lithium barium arsenide Li2BaAs2 (I4/mmm) by r²SCAN => density ρ 4.53 g/cm3, decomposition energy (negative if stable) -29 meV/atom, cohesive energy (E_coh) 3.22 eV/atom
K3Sm(PO4)2 (P21/m) by r²SCAN0 (remark: 4f levels left out) => calculated minimum direct band gap 8.10 eV
cubic CdTe, biaxially strained by +1.5% in the (001) plane by PBE+D3(BJ) => calculated minimum direct band gap 0.727 eV [experiment: unstrained CdTe (cubic, F-43m): band gap = 1.45 eV]
ordered Ge0.5Si2.5N4 (I-4), biaxially strained by +0.75% in the (100) plane by GGA-PBE => calculated minimum direct band gap 3.605 eV